DFT results

Y2Zn5Si in No. 63 was studied in DFT-r2SCAN, where its electrons per atom (filled shells, Y 4d) equals 2.6, its band centre from the Fermi level (filled shells, Y 4d) equals -2.23 eV, its electrons per atom (filled shells, Zn 3d) equals 9.9, its band centre from the Fermi level (filled shells, Zn 3d) equals -7.48 eV, its electrons per atom (filled shells, Si 3p) equals 3.7 and its band centre from the Fermi level (filled shells, Si 3p) equals -2.62 eV.